First-principles data

| compound | space group | system | method | remark | result | experimental value |
|---|---|---|---|---|---|---|
| zinc-blende AlP | - | - | PBEsol, Reuss's bound at 300 K | - | Reuss lower bound on the bulk modulus at T = 300 K from GGA-PBEsol 85 GPa | bulk modulus 95 GPa |
| Pb2SnLa | P4/mmm | - | PET-OMAD-S (machine-learned potential) | - | V/N 28.6 A^3/atom | - |
| Mg4YCa2Ge4 | Immm | (110) face | r2SCAN | - | WF 2.23 eV | - |
| V2CN | P-6m2 | - | PBEsol | - | lowest optical-branch frequency at the BZ center (negative for an imaginary mode) 306.7 cm-1; basal-plane resistivity due to electron-phonon scattering at 300 K 28.16 micro-ohm cm; c-axis resistivity due to electron-phonon scattering at 300 K 6.939 micro-ohm cm; λ 0.453; electronic mean free path at T = 300 K 5.931 nm | - |
| W2TaCu | P4mm | - | optB88-vdW | - | E_f 0.15 eV atom⁻¹ | - |
| SiH3F | Cmc2_1 | - | optB86b-vdW | - | V/N 13.4 A^3/atom | - |
| CaMgCdN2 | P3m1 | - | r2SCAN | - | electronic contribution to the dielectric constant from r2SCAN 7.26 | - |
| K2NiF4-type TiEu2O4 | - | - | r2SCAN | - | ρ 7.43 g/cm3; formation energy ΔEcp relative to the most competing phases -8 meV atom⁻¹; cohesion energy 6.28 eV atom⁻¹; DOS at EF 0.37 per eV per atom | - |
| Eu8Cl15F | Pm | - | r2SCAN+rVV10 | - | ρ 4.99 g/cm3; formation energy ΔEcp relative to the most competing phases 34 meV atom⁻¹; cohesion energy 4.55 eV atom⁻¹ | - |
| B2 RuSc | - | -0.5% biaxial strain in the (001) plane | r2SCAN | - | electronic DOS in a window of about ±0.2 eV centered on the Fermi energy 0.784 states/eV per atom; ⟨vF⟩ 5.936 10⁵ m/s; directionally averaged bare plasma frequency 7.567 eV; intraband plasma frequency ωp (E ∥ ab) 7.567 eV; c-axis Drude plasma frequency 7.565 eV; orientationally averaged ρλ figure of merit 6.624 10⁻¹⁶ Ω m² | - |
| In2Ca4N | I4_1/amd | - | PBE | - | ρ 3.79 g/cm3; formation energy ΔEcp relative to the most competing phases -29 meV atom⁻¹; cohesion energy 3.16 eV atom⁻¹; DOS at EF 0.32 per eV per atom | In2Ca4N (tetragonal): density 3.82 g/cm³ (X-ray density from lattice parameters) |
| Sn2Cu3Pd3 | P-6m2 | - | r2SCAN | without LO-TO splitting | ω_max(Γ) 216 cm-1 | - |
| Mn5Na2Ge2O10 | C2 | - | r2SCAN+U | - | magnetic moment 0.26 μB per atom | - |
| orthorhombic GeS | Pnma | - | r2SCAN+D4 | - | theoretical energy gap of a single layer in vacuum 2.00 eV | - |
| InSc2Cl3F4 | Immm | - | r2SCAN+rVV10 | - | V/N 22.7 A^3/atom | - |
| MgPdAl | Cmcm | - | r2SCAN | - | magnetic moment 0.00 μB per atom | - |
| PtSrAs | P6_3/mmc | - | phonons alone in r2SCAN, at 300 K | - | electron MFP at 300 K from r²SCAN 3.2 nm | - |
| NbTaLi2O6 | R3 | Na substitutional on Li (site 1 of 2), 1 in 8 | PBE | - | substitutional energy 0.71 eV | - |
| Li2HgSiTe4 | I-4 | - | r2SCAN | - | ρ 5.02 g/cm3; formation energy ΔEcp relative to the most competing phases -4 meV atom⁻¹; cohesion energy 2.72 eV atom⁻¹ | - |
| EuAl2 | Fd-3m | - | r2SCAN | - | V/N 21.7 A^3/atom | - |
| Ra3MoO6 | R-3 | - | r2SCAN | - | magnetic moment 0.00 μB per atom | - |
| FeZr6Te2 | P-62m | - | r2SCAN | - | E_f -0.55 eV atom⁻¹ | - |
| Si5C2Ge3 | I-4m2 | - | LDA | - | electronic DOS in a window of about ±0.2 eV centered on the Fermi energy 0.130 states/eV per atom | - |
| HgPbF6 | R-3 | - | r2SCAN | - | ρ 6.78 g/cm3; formation energy ΔEcp relative to the most competing phases -23 meV atom⁻¹; cohesion energy 2.97 eV atom⁻¹ | - |